MoSb4O12 (I4/mmm); r²SCAN+U; net magnetization 0.0 μB/atom